Computed values

- GaBNP in P3m1: DFT-HSE06 cell volume V 46.98 Å³, number of atoms in the cell 4
- ScZr2N3 in Immm: r2SCAN+rVV10 cell volume (12 atoms) 140.9 Å³
- Cu₃VSe₃Te in R3m: DFT-PBEsol unit cell volume (hexagonal axes, Z = 3) 524.1 Å³
- WMo₃Se₄Te₄ in P3m1: r2SCAN+D3(BJ) unit cell volume 274.1 Å³, number of formula units Z 1
- CoNi₃In₄ in Im3̄m: MACE-MPA-0 (machine-learned potential) unit cell volume 248.4 Å³, number of formula units Z 2, volume per atom 15.52 Å³
- TaZnGaSi in I-4m2: MACE-MPA-0 (machine-learned potential) volume of the conventional unit cell 119.3 Å³, number of formula units Z 2
- MgCd₃O₄ in P3m1: DFT-PBE conventional cell volume 125.9 Å³, number of formula units Z 1, volume per atom 15.74 Å³
- Al₆C₃N₂ in R3̄m: DFT-r2SCAN volume of the conventional unit cell (hexagonal axes) 369.6 Å³, number of formula units Z 3